Computed values

compound & theory & remark & result \\
\hline
film of CaAg (111) on Fe (110) & r2SCAN+rVV10 & - & work of separation 2.51 J/m²; shortest distance across 2.62 Å; contact potential -1.81 eV \\
film of BiOBr (001) on Cu2CdSiTe4 (001) & r2SCAN+rVV10 & - & work of separation 0.21 J/m²; shortest distance across 3.17 Å \\
film of MgWO4 (010) on CuGaSe2 (101) & r2SCAN+rVV10 & - & work of separation 0.404 J/m²; shortest distance across 2.01 Å; interface dipole -0.528 eV \\
film of Bi2O3 (010) on GdNbO4 (010) & r2SCAN+rVV10 & - & work of separation 0.544 J/m²; shortest distance across 2.19 Å; interface dipole -0.944 eV \\
film of Pd (111) on BaNiO3 (10-10) & r2SCAN+rVV10 & this method failed a lab check: work of separation & work of separation 0.953 J/m² \\
film of BeSiN2 (100) on ZrSiO4 (110) & r2SCAN+rVV10 & - & work of separation 0.86 J/m²; shortest distance across 1.78 Å; interface dipole 1.83 eV \\
film of ferroelectric orthorhombic HfO2 (100) on BaTe (100) & r2SCAN+rVV10 & - & work of separation 0.85 J/m²; shortest distance across 2.81 Å; interface dipole 1.04 eV \\
film of Rb2Se (110) on AlAs (110) & r2SCAN+rVV10 & - & work of separation 0.73 J/m²; shortest distance across 2.40 Å; interface dipole -2.79 eV \\
film of Sr2NI (10-14) on BaSnO3 (110) & r2SCAN+rVV10 & - & work of separation 0.853 J/m²; shortest distance across 2.42 Å; interface dipole -0.941 eV \\
R-3 CrI3(0001) on R-3m RbLuSe2(0001) & r2SCAN+rVV10 & - & work of separation 0.391 J/m²; shortest distance across 3.68 Å; interface dipole 3.49 eV \\
film of ZrRu (110) on CsF (100) & r2SCAN+rVV10 & this method failed a lab check: work of separation & work of separation 0.72 J/m² \\
film of Ge (110) on ScAlN2 (110) [wurtzite (10-10)] & r2SCAN+rVV10 & - & work of separation 1.44 J/m²; shortest distance across 1.97 Å; interface dipole 1.95 eV \\